Computed values

DFT-r2SCAN predicts that rhombohedral MgPt(BO3)2 (space group R-3, #148) has an E_hull of 1 meV per atom, a cohesive energy (E_coh) of 5.81 eV/atom, a ρ_calc of 6.07 g/cm³ and a formation enthalpy with spin-orbit coupling of -2.136 eV/atom.
DFT-r2SCAN predicts that a disordered solid solution of (YxSc1−x)2Si2O7 (x = 0.35) (space group C2/m, #12) (remark: The cell didn't keep the structure that is given, since the atoms of one kind of site moved 0.12 Å together, so its values are those of a distorted form) has a mixing enthalpy ΔH_mix of 5.5 meV per atom, an alloy interaction parameter of 0.133 eV per shared site, a ρ_calc of 3.64 g/cm³ and a relative volume of mixing ΔV_mix/V_Vegard of -0.4 %.
DFT-r2SCAN gives the (011) surface of Y6Ru2In (space group Immm) (ending in half a plane of In over Y) a half the trace of the surface stress tensor (tensile positive) of 1.0 N/m.
r²SCAN with HSE06's shift gives amorphous Hf39Al30Mg18Ti13 oxide (remark: a learned potential made the glass) a calculated Tauc bandgap E_g of 4.18 eV and a real part of the refractive index at 633 nm of 1.987.
r²SCAN with HSE06 band edges gives an antimony vacancy in cubic TmPtSb (space group F-43m, #216) an unpaired electron number in the q = +1 state of 0.00, an unpaired electron number in the q = 0 state of 1 and an unpaired electron number in the q = -1 state of 2.
DFT-HSE06 gives ye'elimite (Ca4Al6O12(SO4)) (space group I-43m, #217) a calculated energy gap of 6.47 eV.
r²SCAN+U gives tetragonal BaYFe2O5 (space group P4/mmm, #123) a modulus of rigidity of 79.9 GPa, a modulus of elasticity in tension of 203 GPa, a lateral contraction ratio ν of 0.27, a ρ_calc of 6.02 g/cm³, a modulus of hydrostatic compression of 142 GPa and a Ranganathan–Ostoja-Starzewski anisotropy index of 0.64.
DFT-r2SCAN gives orthorhombic NbRu6Al5 (space group Immm, #71) a K_0 of 229 GPa.
r²SCAN+rVV10 with HSE06 band edges gives a magnesium-on-erbium substitution in orthorhombic CsErCdTe3 (space group Cmcm, #63) (remark: further charges may be stable) a luminescence band width at 300 K for capture of an electron by the defect with charge 0 of 0.48 eV.
DFT-r2SCAN predicts that Ni2GaGe3 (space group R3m) has a cell volume per atom of 15.0 Å3/atom.
r²SCAN+U predicts that orthorhombic FeO (space group Immm, #71) has a ρ_calc of 5.84 g/cm³. Measurements on FeO (wuestite, Fm-3m) find a density of 6 g/cm³.
r²SCAN with HSE06 band edges predicts that a niobium-on-titanium substitution in monoclinic In2Ti2O7 (space group C2/m, #12) (remark: further charges may be stable) has a charge-state transition level (0/+) referenced to the VBM of 4.00 eV.
r²SCAN+rVV10 gives rhombohedral Cs2RbZrCl6 (space group R-3m, #166) a calculated energy gap of 0.47 eV.
PBEsol+U gives a free-standing 2D crystal of ZrNI (at the lattice parameters of UNI) an electron affinity of 4.95 eV.
DFT-HSE06 gives cubic LiMoOsGa (space group F-43m, #216) a min. optical phonon freq. at Γ (imag. as negative) of 172.7 cm-1.
r²SCAN+rVV10 predicts that tetragonal Ga2GeTe (space group I-42d, #122) has a 4s-projected electron count per Ga site in the occupied bands of 1.1, a band center ε_4s − E_VBM of occupied Ga states of -6.64 eV, a 4p-projected electron count per Ga site in the occupied bands of 1.9, a 4s-projected electron count per Ge site in the occupied bands of 1.2, a band center ε_4s − E_VBM of occupied Ge states of -8.74 eV and a 4p-projected electron count per Ge site in the occupied bands of 2.9.
DFT-PBEsol gives RaAlInTe4 (space group I222) (+1.2% uniaxial strain along [100]) (remark: without LO-TO splitting) an ω_max(Γ) of 300 cm-1.
DFT-r2SCAN gives Ca3UO6 (space group R-3) an electron Fröhlich coupling constant of 11.5, a dimensionless Fröhlich hole–phonon coupling constant of 4.82, a polaron binding energy E_p (holes) of 363 meV, a polaron-renormalized hole effective mass of 15 mₑ and a ⟨ħω_LO⟩ of 70 meV.
DFT-r2SCAN predicts that Fe3S8 (space group R-3) (remark: metallic, and in good metals electrons carry most of the heat) has a K/G of 1.19, a longitudinal wave velocity of 7.28 km/s, a shear wave velocity of 4.58 km/s, an average elastic wave velocity v_m of 5.04 km/s, a Debye temp. of 608 K and a minimum lattice contribution to the thermal conductivity of 1.5 W/m·K.
r²SCAN+D3(BJ)-ATM gives a germanium-on-carbon substitution in cubic Sc4C3 (space group I-43d, #220) (sublattice concentration 1/12) a substitution energy E_sub of 1.26 eV.
r²SCAN+rVV10 with HSE06 band edges gives R-3m RbTmO2(10-14) on I41/amd TiO2(101) (remark: 4f levels left out) a valence band offset of RbTmO2 with respect to TiO2 of 1.66 eV and a conduction band offset of RbTmO2 with respect to TiO2 of 3.18 eV.
DFT-r2SCAN gives cubic Ba6HfO8 (space group Fm-3m, #225) a K_0 of 80 GPa.
r²SCAN+rVV10 predicts that Fm-3m CaS(100) on Amm2 BaTiO3(100) has a work of interfacial separation of 1.78 J m-2, a shortest nearest-neighbor distance across the interface of 2.43 Å and a dipole-induced potential shift at the interface of -0.248 eV.
PBEsol+DMFT gives monoclinic Ca2RuCuZn6 (space group C2/m, #12) a maximum PM-phase persistent d-shell moment of 0.076 μB, a highest instantaneous on-site magnetic moment of the d electrons of 1.285 μB and a m*/m_band of 1.050.
MACE-MPA-0 (machine-learned potential) predicts that RbKNb2O6 (space group I4mm) has a highest Γ-point phonon frequency of the simulation cell of 842.7 cm-1.
DFT-r2SCAN gives orthorhombic SrAg7Al5 (space group Imm2, #44) a resistivity–mean free path product along the worst axis of 26.3 ×10⁻¹⁶ Ω m².
DFT-r2SCAN predicts that cubic W3In (space group Pm-3n, #223) has a magnetic moment of 0.00 μ_B/atom.
r²SCAN and r²SCAN+rVV10 gives Y2Cl3 (space group C2/m) a highest polar LO phonon frequency of 269 cm-1.
DFT-r2SCAN predicts that monoclinic Pd3Cu2Au2 (space group C2/m, #12) has a modulus of rigidity of 43.5 GPa, a modulus of elasticity in tension of 120 GPa, a lateral contraction ratio ν of 0.38, a ρ_calc of 13.5 g/cm³, a modulus of hydrostatic compression of 169 GPa and a Ranganathan–Ostoja-Starzewski anisotropy index of 2.4.
SevenNet-l3i5 (machine-learned potential) gives tetragonal BaSr8Ca4 (space group I4/m, #87) a min. optical phonon freq. at Γ (imag. as negative) of 33.39 cm-1.
DFT-PBEsol gives cubic Laves phase YbCo2 (biaxial ε_∥ = +1%, (001) plane) a min. optical phonon freq. at Γ (imag. as negative) of 116.3 cm-1.
r²SCAN+rVV10 gives hexagonal Zn (0001)/cubic BeS (110), lattice match 3 (remark: this method failed a lab check: work of separation) a work of interfacial separation of 0.300 J m-2.